Computed values

At the DFT-r2SCAN level, ZnAuCuRh (space group Pmmm) shows an average interband contribution to Im(ε) in the 800–2500 nm range of 28.
According to r2SCAN+rVV10 with HSE06 band edges, La$_{2}$O$_{2}$Te(103) [I4/mmm] on top of LaOF(100) [P4/nmm], fit 2 has a valence band offset ΔE$_{v}$ (positive if lower in LaOF) of 2.75 eV and a conduction band offset ΔE$_{c}$ (positive if lower in LaOF) of -1.02 eV.
At the HISS level, SnCrS$_{2}$ (space group R$\bar{3}$m) (magnetic ordering: 120° spiral) shows a net spin moment of 0.0 Bohr magnetons per atom.
At the r2SCAN+rVV10 level, CmSI (space group R$\bar{3}$m) shows an E(VB) − E(VB−1) in the spin channel of the valence-band maximum of 0.30 eV.
According to DFT-r2SCAN, Ga(SO₄)F (space group C2/c, monoclinic) (evaluated at temperature T = 300 K) has a κ$_{lat}$ of 5.0 W m-1 K-1, a lattice thermal conductivity κ$_{pure}$ of isotopically pure material of 5.0 W m-1 K-1, a lattice contribution to the thermal conductivity with 100 nm grains of 3.6 W m-1 K-1, a lattice heat diffusivity of 2.0 mm²/s, a C$_{V}$ per unit volume of 2.45 MJ/(m³ K) and a heat-capacity-weighted phonon–phonon linewidth in per cent of frequency of 2.4.
According to r2SCAN+rVV10, RhLa$_{2}$Te (space group R$\bar{3}$m) has a Te 5s orbital occupancy per atom of 1.6, an occupied Te 5s band centre relative to E$_{F}$ of -11.44 eV, a Te 5p orbital occupancy per atom of 4.4 and an occupied Te 5p band centre relative to E$_{F}$ of -3.14 eV.
According to DFT-HSE06, the random-alloy phase of Cu$_{2}$ZnGe$_{0.625}$Sn$_{0.375}$S$_{4}$ (space group I$\bar{4}$2m) has a gap from the valence-band maximum to the conduction-band edge at zone-boundary k = (0.5, 0.5, 0) of 1.73 eV.
According to DFT-r2SCAN, Lu3Y13O24 (space group C2) has a bulk/shear modulus ratio of 2.25, a longitudinal elastic wave velocity (v$_{l}$) of 6.45 km/s, a S-wave velocity V$_{S}$ of 3.41 km/s, a Debye velocity of 3.81 km/s, a θ$_{D}$ of 463 K and a κ$_{L}$,min of 1.2 W m-1 K-1.
At the Ziman's formula (on r2SCAN's electron-phonon coupling, with PBEsol's spin-orbit correction) level, Sn$_{4}$SbTe$_{3}$ (space group R$\bar{3}$m) (spin-orbit: if heavy) shows a relative increase in electron-phonon resistivity with temperature at room temperature in r²SCAN (spin-orbit correction included, if any) of 0.339 % per K.
According to r2SCAN+U, Fe$_{2}$LuO$_{4}$ (space group C2/m) has a shear modulus μ of 63.1 GPa, a tensile modulus of 168 GPa, a Poisson's ratio σ of 0.33, a crystallographic density D$_{x}$ of 6.76 g cm⁻³, a bulk modulus under hydrostatic loading of 167 GPa and a universal elastic anisotropy index of 0.18. Measurements on Fe2LuO4 (C2/m) find a bulk modulus of 132 GPa (M1 monoclinic C2/m, powder, 298 K, B0' fixed at 4, synchrotron XRD).
According to r2SCAN+U, IrCu$_{2}$Cs$_{2}$O$_{6}$ (space group R$\bar{3}$m) has a resistivity–mean free path product along the worst axis of 358 ×10⁻¹⁶ Ω m².
According to r2SCAN+rVV10, the 119Sn Mössbauer effect in SnLiCs$_{2}$Br$_{5}$ (space group Cmc2$_{1}$) has a δ$_{IS}$ (Sn, rel. to CaSnO$_{3}$ or SnO$_{2}$) of 4.21 mm/s, a tin quadrupole splitting Δ of 0.59 mm/s, a main component V$_{zz}$ of the EFG tensor at Sn of -6.95 ×10²¹ V/m² and a η$_{Q}$(Sn) of 0.43.